Calculated properties

With r²SCAN+U shifted to the HSE06 gap, we obtain for Ba2La2MnW2O12 [R-3m] a refractive index extrapolated to infinite wavelength of 2.20, a high-frequency dielectric constant ε∞ of 4.85, a RI at 589 nm of 2.32, a long-wavelength Δn of 0.085, a double refraction for 589 nm light of 0.137 and a direct-transition absorption onset at α = 1 × 10⁴ cm⁻¹ of 2.62 eV.
Calculations on Ta2ScC3 [#71] with r2SCAN meta-GGA yield a 3d-projected local density of states at the Fermi level per eV per scandium atom of 0.17, a 5d-projected local density of states at the Fermi level per eV per tantalum atom of 0.36 and a 2p-projected local density of states at the Fermi level per eV per carbon atom of 0.15.